DFT-r2SCAN predicts that Ru$_2$MnV (space group P4/mmm, #123) has a largest spin magnetic moment in an atom-centered sphere of 3.76 μB.